r²SCAN+rVV10 predicts that TlRbFr$_{2}$Cl$_{6}$ (Fm-3m) has a distance to the convex hull of 21 meV/atom, a mass per unit volume of 4.45 g cm⁻³ and an energy of formation including the spin-orbit interaction of -1.792 eV per atom.

r²SCAN predicts that Al$_{8}$Zr$_{3}$Sc (R3m) has a zz component of the Sc electric-field-gradient tensor in its principal axis system of -0.13 ×10²¹ V/m², a (V$_{xx}$ − V$_{yy}$)/V$_{zz}$ at the Sc site of 0.00, a magnitude of the Sc quadrupole coupling constant of 0.683 MHz and a max. NQR freq. (Sc) of 0.146 MHz.